Formula; Space group; Method; Slope of Eg versus pressure [meV/GPa]; Calculated volume deformation potential of the band gap aV [eV]; Calculated aV (lowest direct gap) [eV]; Bulk modulus B [GPa]
BaLa4O15Ti4; No. 158; r2SCAN meta-GGA; 0.8; -0.12; -0.19; 149